Calculated properties

Sn7Si5 (space group #8)
functional: PET-OMat-S (machine-learned potential)
unit cell volume: 766.5 Å³
number of formula units Z: 2

BaSr3Hg4In4 (space group #6)
functional: DFT-PBEsol
cell volume V (12 atoms): 342.5 Å³
volume per atom: 28.55 Å³